| Crystal | Space group | Method | Result |
|---|---|---|---|
| ScYP | I4/mmm | DFT-r2SCAN | field gradient Vzz (Y) -3.73 ×10²¹ V/m²; field gradient's asymmetry (Y) 0.00; field gradient Vzz (Sc) 1.88 ×10²¹ V/m²; field gradient's asymmetry (Sc) 0.77; quadrupole coupling size (Sc) 10.0 MHz; highest NQR line (Sc) 2.01 MHz |
| U2LiO6 | Pnn2 | r2SCAN+U | field gradient Vzz (Li) -0.082 ×10²¹ V/m²; field gradient's asymmetry (Li) 0.15; quadrupole coupling size (Li) 0.080 MHz; highest NQR line (Li) 0.040 MHz |
| AlRu3Sc3Ge2 | P-62m | DFT-r2SCAN | field gradient Vzz (Sc) -2.19 ×10²¹ V/m²; field gradient's asymmetry (Sc) 0.62; quadrupole coupling size (Sc) 11.7 MHz; highest NQR line (Sc) 2.40 MHz; field gradient Vzz (Ru) 6.01 ×10²¹ V/m²; field gradient's asymmetry (Ru) 0.06 |
| ErPdTl | P-62m | DFT-r2SCAN | field gradient Vzz (Tl) -20.5 ×10²¹ V/m²; field gradient's asymmetry (Tl) 0.58 |
| Fe11CrLa | Imm2 | DFT-r2SCAN | field gradient Vzz (La) 7.80 ×10²¹ V/m²; field gradient's asymmetry (La) 0.24; quadrupole coupling size (La) 38.9 MHz; highest NQR line (La) 8.28 MHz; field gradient Vzz (Cr) -2.85 ×10²¹ V/m²; field gradient's asymmetry (Cr) 0.76 |
| Ni3La3Ge | C2/m | DFT-r2SCAN | field gradient Vzz (Ge) 6.60 ×10²¹ V/m²; field gradient's asymmetry (Ge) 0.01; quadrupole coupling size (Ge) 31.3 MHz; highest NQR line (Ge) 5.21 MHz |
| Ga2GeCl8 | C2/m | r2SCAN+rVV10 | field gradient Vzz (Ga) -5.02 ×10²¹ V/m²; field gradient's asymmetry (Ga) 0.28; quadrupole coupling size (Ga) 20.7 MHz; highest NQR line (Ga) 10.5 MHz; field gradient Vzz (Ge) -2.09 ×10²¹ V/m²; field gradient's asymmetry (Ge) 0.03 |
| SnInPd5 | P4/mmm | DFT-r2SCAN | field gradient Vzz (In) -2.49 ×10²¹ V/m²; field gradient's asymmetry (In) 0.00; quadrupole coupling size (In) 46.5 MHz; highest NQR line (In) 7.76 MHz; field gradient Vzz (Sn) -6.84 ×10²¹ V/m²; field gradient's asymmetry (Sn) 0.00 |
| Pd8Bi2P | Immm | DFT-r2SCAN | field gradient Vzz (Bi) -25.0 ×10²¹ V/m²; field gradient's asymmetry (Bi) 0.59; quadrupole coupling size (Bi) 255 MHz; highest NQR line (Bi) 41.2 MHz; field gradient Vzz (P) 5.84 ×10²¹ V/m²; field gradient's asymmetry (P) 0.26 |
| Sn2AgPtLa | P4/nmm | DFT-r2SCAN | field gradient Vzz (La) 6.66 ×10²¹ V/m²; field gradient's asymmetry (La) 0.00; quadrupole coupling size (La) 33.2 MHz; highest NQR line (La) 7.11 MHz; field gradient Vzz (Ag) -4.12 ×10²¹ V/m²; field gradient's asymmetry (Ag) 0.00 |
| Ce2SrO4 | Pnma | r2SCAN+U | field gradient Vzz (Sr) 3.40 ×10²¹ V/m²; field gradient's asymmetry (Sr) 0.56; quadrupole coupling size (Sr) 25.1 MHz; highest NQR line (Sr) 4.07 MHz |
| Sc3Co2Ge4 | C2/m | DFT-r2SCAN | field gradient Vzz (Co) 4.00 ×10²¹ V/m²; field gradient's asymmetry (Co) 0.89; quadrupole coupling size (Co) 40.7 MHz; highest NQR line (Co) 7.96 MHz |
| Ag5Y2 | Ibam | DFT-r2SCAN | field gradient Vzz (Y) 2.33 ×10²¹ V/m²; field gradient's asymmetry (Y) 0.60 |
| Y2MgRh5B2 | P4/mbm | DFT-r2SCAN | field gradient Vzz (B) 0.33 ×10²¹ V/m²; field gradient's asymmetry (B) 0.44; quadrupole coupling size (B) 0.324 MHz; highest NQR line (B) 0.167 MHz |
| Ir8Cu | I4/mmm | DFT-r2SCAN | field gradient Vzz (Cu) -0.16 ×10²¹ V/m²; field gradient's asymmetry (Cu) 0.00; quadrupole coupling size (Cu) 0.833 MHz; highest NQR line (Cu) 0.416 MHz |
| ordered GaAs0.25P0.75 | P-43m | DFT-r2SCAN | field gradient Vzz (Ga) 0.38 ×10²¹ V/m²; field gradient's asymmetry (Ga) 0.00; quadrupole coupling size (Ga) 1.56 MHz; highest NQR line (Ga) 0.782 MHz; field gradient Vzz (As) 0.00 ×10²¹ V/m²; field gradient Vzz (P) 0.55 ×10²¹ V/m² |